Calculated properties

[r2SCAN+rVV10] Hf-Ni-Ga compound Hf₃Ni₃Ga (No. 63): total magnetic moment = 0.00 μB per formula unit